When tetragonal Ga4AsSb3 (P-4m2, tetragonal) is calculated with PET-MAD-S 1.6 (machine-learned potential), the unit-cell volume is 218.6 Å³ and the number of formula units Z is 1. When InAlS3 (Cmc21) is calculated with r²SCAN+rVV10, the unit cell volume is 445.2 Å³ and the number of atoms in the cell is 20. When tetragonal NbNi4Al5 (P4/mmm, tetragonal) is calculated with MACE-MPA-0 (machine-learned potential), the volume of the unit cell (Z = 1) is 128.9 Å³. We ran r²SCAN+rVV10 on monoclinic YZr2Te3 (Cm, monoclinic) and found that its volume of the unit cell is 615.1 Å³ and its number of atoms in the cell is 24. When MgZnTe2 (P3m1) is calculated with MACE-MPA-0 (machine-learned potential), the unit cell volume is 129.3 Å³ and the number of formula units Z is 1. We ran PET-OMAD-S (machine-learned potential) on ZrTi3Si4 (Pm) and found that its unit cell volume is 122.0 Å³ and its number of formula units Z is 1. We ran r²SCAN+rVV10 on orthorhombic Co2Ni2InSnSb2 (Pmm2, orthorhombic) and found that its conventional cell volume (Z = 1) is 133.4 Å³ and its volume per atom is 16.68 Å³. We ran r2SCAN meta-GGA on monoclinic Fe6BP (C2, monoclinic) and found that its cell volume is 341.4 Å³ and its number of atoms in the cell is 32. When rhombohedral Hf3GeO7 (R3m, rhombohedral) is calculated with HSE06 hybrid DFT, the unit cell volume (hexagonal axes, 33 atoms) is 377.2 Å³. When orthorhombic LiLaTc2O6 (Pmc21, orthorhombic) is calculated with r2SCAN meta-GGA, the unit cell volume (20 atoms) is 235.4 Å³. We ran DFT (PBEsol) on rhombohedral CaLa2HfO6 (R3, rhombohedral) and found that its unit cell volume (hexagonal axes) is 438.1 Å³ and its number of atoms in the cell is 30. We ran r²SCAN0 on rhombohedral MgSc2HfO6 (R-3, rhombohedral) and found that its cell volume V (hexagonal axes, Z = 3) is 356.4 Å³. When ZrTaCr (Imma) is calculated with r2SCAN meta-GGA, the unit cell volume (Z = 4) is 220.3 Å³. When trigonal ordered GaTe0.75S0.25 (P3m1, trigonal) is calculated with PET-MAD-S 1.6+D3(BJ) (machine-learned potential), the unit cell volume is 223.6 Å³ and the number of atoms in the cell is 8. When orthorhombic Hf4Fe4Ir2Rh2AlIn3 (Fmm2, orthorhombic) is calculated with PET-OMat-S (machine-learned potential), the unit cell volume is 1010 Å³, the number of formula units Z is 4 and the volume per atom is 15.78 Å³. We ran r2SCAN meta-GGA on tetragonal RuSi (P4/nmm, tetragonal) and found that its unit-cell volume (Z = 2) is 52.78 Å³.